Calculated properties

At the r²SCAN+U level, LiNpCl5 (space group C2/c, monoclinic) shows a field gradient Vzz (Li) of -0.013 ×10²¹ V/m², a field gradient's asymmetry (Li) of 0.78, a quadrupole coupling size (Li) of 0.013 MHz and a highest NQR line (Li) of 0.007 MHz. According to r²SCAN+U and HSE06, Ca3Fe2TiO8 (space group P21) (remark: signs depend on the cell's orientation) has a piezoelectric strain coefficient (d34) of 2.2 pC/N and a piezoelectric strain coefficient (d36) of 0.1 pC/N. At the r²SCAN level, La2Pd15Au2 (space group R-3m) shows a nearest neighbours (Pd–Pd) of 2.63 Å, a nearest neighbours (Au–Au) of 2.75 Å and a nearest neighbours (La–Pd) of 3.20 Å. According to PET-MAD-S 1.6 (machine-learned potential), ordered RuSi0.5Ge0.5 (space group P-3m1, trigonal) ((3+3) SL) has a bulk modulus of 214 GPa. According to r²SCAN+rVV10, KSnAs (space group P63mc) (at 600 K) has a lattice thermal conductivity within one 100 nm grain (a) of 1.4 W/(m K), a lattice thermal conductivity within one 100 nm grain (b) of 1.4 W/(m K) and a lattice thermal conductivity within one 100 nm grain (c) of 0.85 W/(m K). According to r²SCAN+rVV10, ethylene glycol (C2H6O2) has an electron mass (along c) of 1.1 m_e, an electron mass (along a) of 1.6 m_e and an electron mass (along b) of 2.1 m_e. At the r²SCAN+rVV10 level, YBiO3 (space group R3c, rhombohedral) shows a density of 7.41 g/cm³, an energy above competing phases of 62 meV/atom and a cohesive energy of 5.68 eV/atom. At the r²SCAN with HSE06 band edges level, Co_Mg in CaMg2As2 (space group P-3m1, trigonal) shows a transition level above valence band (0/-1) of 1.17 eV and a transition level below conduction band (0/-1) of 0.74 eV.